Ca3MgAl6O12 (space group No. 160); r2SCAN, at 300 K with vibrations; volume at 300 K with vibrations by r2SCAN: 15.90 Å³ per atom